Computed values

compound  symmetry  theory  result
Hf4CuGa  P4/mcc  DFT-r2SCAN  interband imaginary permittivity ε″ at 3 eV 11; interband imaginary permittivity ε″ at 5 eV 7.8
Rb2Ti(IO3)6  R-3  DFT-r2SCAN  square root of the per-axis mean-square displacement (MSD) of Rb at 0 K 0.052 Å; square root of the per-axis mean-square displacement (MSD) of Ti at 0 K 0.043 Å; square root of the per-axis mean-square displacement (MSD) of I at 0 K 0.037 Å; square root of the per-axis mean-square displacement (MSD) of O at 0 K 0.067 Å